[r2SCAN+rVV10] Cl6 Cs1 Li1 Np1 (P-31c): in-plane electron effective mass m*_ab = 44 m₀